{"compound": "monoclinic CrP₄O₁₁", "space_group": "No. 14", "method": "r2SCAN+U", "average volume per atom [A^3/atom]": 13.2}
{"compound": "tetragonal Mg₁₂ZnGa₃", "space_group": "No. 123", "method": "r2SCAN", "average volume per atom [A^3/atom]": 20.0}